First-principles data

DFT (PBEsol) run on CuSn4 (Ccce) finished: a = 6.290 Å, lattice constant b = 11.82 Å, c lattice constant = 6.280 Å, ρ_calc = 7.661 g cm⁻³, average distance from each atom to its closest neighbor = 2.754 Å, minimum first-shell distance around Cu = 2.754 Å
DFT (PBEsol) run on super-Cmcm InSb finished: a = 6.032 Å, lattice constant b = 6.144 Å, c lattice constant = 17.64 Å
r2SCAN meta-GGA run on Sc2C (Fd-3m) finished: a = 9.481 Å, ρ_calc = 3.178 g cm⁻³, average distance from each atom to its closest neighbor = 2.294 Å, C–neighbour distance averaged over the 6 closest atoms = 2.294 Å
vdW-DF3-opt2 run on Cd4As2I3 (Pa-3) finished: a = 13.061 Å; vs experiment: a = 12.993 Å (single crystal, X-ray diffraction)